Simulation summary

amorphous zirconium-aluminum-oxygen (18.2 at.% Zr, 18.2 at.% Al and 63.6 at.% O), N-on-O substitution, averaged over sites by hybrid DFT (HSE06) (remark: this method missed its lab check; a learned potential made the glass) → vertical defect level above E_v, charge state 0 to -1 3.56 eV, vertical charge transition level below the CBM, charge 0 to -1 1.71 eV, vertical defect level above E_v, charge state -1 to 0 0.41 eV, vertical charge transition level below the CBM, charge -1 to 0 4.86 eV
amorphous lanthanum-hafnium-oxygen (18.2 at.% La, 18.2 at.% Hf and 63.6 at.% O), S-on-O substitution, averaged over sites by hybrid DFT (HSE06) (remark: this method missed its lab check; a learned potential made the glass) → vertical defect level above E_v, charge state +1 to 0 2.97 eV, vertical charge transition level below the CBM, charge +1 to 0 2.36 eV, vertical defect level above E_v, charge state 0 to +1 0.32 eV, vertical charge transition level below the CBM, charge 0 to +1 5.02 eV, vertical defect level above E_v, charge state -1 to 0 4.00 eV, vertical charge transition level below the CBM, charge -1 to 0 1.35 eV
amorphous lanthanum-oxygen (40 at.% La and 60 at.% O), Ca interstitial defect, averaged over sites by hybrid DFT (HSE06) (remark: this method missed its lab check; a learned potential made the glass; only 1 of 4 sites gave a value) → vertical defect level above E_v, charge state 0 to +1 3.67 eV, vertical charge transition level below the CBM, charge 0 to +1 1.16 eV
amorphous hafnium-oxygen (33.3 at.% Hf and 66.7 at.% O), Fe interstitial defect, averaged over sites by hybrid DFT (HSE06) (remark: this method missed its lab check; a learned potential made the glass) → vertical defect level above E_v, charge state +2 to +1 5.00 eV, vertical charge transition level below the CBM, charge +2 to +1 0.66 eV, vertical defect level above E_v, charge state +1 to +2 2.64 eV, vertical charge transition level below the CBM, charge +1 to +2 3.01 eV, vertical defect level above E_v, charge state 0 to +1 3.57 eV, vertical charge transition level below the CBM, charge 0 to +1 2.09 eV
amorphous silicon-oxygen (33.3 at.% Si and 66.7 at.% O), Ba-on-Si substitution, averaged over sites by hybrid DFT (HSE06) (remark: this method missed its lab check; a learned potential made the glass; HSE06 spreads holes too much in silica) → vertical defect level above E_v, charge state -1 to 0 1.43 eV, vertical charge transition level below the CBM, charge -1 to 0 6.06 eV, vertical defect level above E_v, charge state -1 to -2 6.23 eV, vertical charge transition level below the CBM, charge -1 to -2 1.26 eV, vertical defect level above E_v, charge state -2 to -1 2.73 eV, vertical charge transition level below the CBM, charge -2 to -1 4.77 eV
amorphous indium-oxygen (40 at.% In and 60 at.% O), F interstitial defect, averaged over sites by hybrid DFT (HSE06) (remark: this method missed its lab check; a learned potential made the glass; often inside a band) → vertical defect level above E_v, charge state 0 to -1 2.79 eV, vertical charge transition level below the CBM, charge 0 to -1 -0.69 eV
amorphous tantalum-oxygen (28.6 at.% Ta and 71.4 at.% O), vanadium-on-Ta substitution, averaged over sites by hybrid DFT (HSE06) (remark: this method missed its lab check; a learned potential made the glass; only 1 of 6 sites gave a value) → vertical defect level above E_v, charge state 0 to +1 -0.18 eV, vertical charge transition level below the CBM, charge 0 to +1 4.97 eV
amorphous Si3N4, Au on Si's site, mean over sites by hybrid DFT (HSE06) (remark: this method missed its lab check in oxides; a learned potential made the glass; only 3 of 6 sites gave a value) → vertical defect level above E_v, charge state -1 to 0 0.35 eV, vertical charge transition level below the CBM, charge -1 to 0 4.00 eV